Compound & Symmetry & Method & Remark & Result \\
\hline
Pd9V2Ta & P-3m1, no. 164 & r2SCAN meta-GGA & another spin order may be lower & total spin moment 3.67 μB per formula unit \\
SnNb4HfC4 & R-3m, no. 166 & DFT (PBEsol) & - & magnetic moment per formula unit 0.00 μB \\
pyrochlore Ru2Cd2O7 & - & r2SCAN meta-GGA & - & magnetic moment per formula unit 0.00 μB \\
Sc2SbBr2 & P-3m1, no. 164 & DFT (PBEsol) & - & magnetic moment 0.00 μB/formula unit \\
Rh3Os2Lu2B4 & Fmmm, no. 69 & r2SCAN meta-GGA & - & net magnetic moment 0.00 μB per formula unit \\
Li2FeSiO4 & Pmn21 & r2SCANh & - & total magnetic moment per formula unit 0.00 μB \\
aluminum arsenate (AlAsO4) & I-4, no. 82 & r2SCAN meta-GGA & - & total magnetic moment 0.00 μB/formula unit \\
NiBa2As2 & C2/m, no. 12 & r2SCAN meta-GGA & - & net moment per formula unit 0.00 μB \\